First-principles data

We ran r2SCAN on La2Pd4AgSn3 [P-4m2] and found that its abs. cross section per particle volume (small sphere in water, 400–700 nm) is 24 μm²/μm³ and its abs. cross section per particle volume (small sphere in water, 700–1350 nm) is 7.8 μm²/μm³.